{"compound": "ScAgSrSe3", "space_group": "No. 11", "method": "DFT-r2SCAN", "bulk modulus [GPa]": 50}
{"compound": "NbSrO3", "space_group": "No. 167", "method": "DFT-r2SCAN", "Im ε_inter at ħω = 0.5 eV": 1.0, "Im ε_inter at ħω = 0.75 eV": 0.30, "Im ε_inter at ħω = 1 eV": 0.21, "Im ε_inter at ħω = 1.25 eV": 0.19, "Im ε_inter at ħω = 1.5 eV": 0.17, "Im ε_inter at ħω = 2 eV": 0.13}